First-principles data

A neutral S-on-Bi antisite in ScTl2BiS4 [P2/m] (32-atom cell, from the pure elements) was studied in GAM (remark: doubtful: it includes the strain energy of another functional's geometry), where its formation energy equals 2.38 eV.
Nb2WFe [#123] was studied in r2SCAN meta-GGA, where its unscreened plasma energy of free electrons equals 5.85 eV, its least unscreened plasma energy over polarisations equals 5.79 eV, its lowest plasmon equals 22.09 eV, its sunlight absorbed by an opaque piece equals 37 %, its daylight through a 10 nm film equals 14 % and its width of hyperbolic range equals 0.00 eV.
Within r2SCAN meta-GGA, Y2IrO6 [P42/mnm] is found to have a bulk over shear modulus of 2.77, a longitudinal sound speed of 6.27 km/s, a transverse sound speed of 3.10 km/s, a mean sound speed of 3.48 km/s, a Debye temperature of 435 K and a minimum lattice thermal conductivity of 1.2 W/(m K).
CaInCl3 [#160] was studied in HSE06 hybrid DFT, where its theoretical band gap equals 4.74 eV.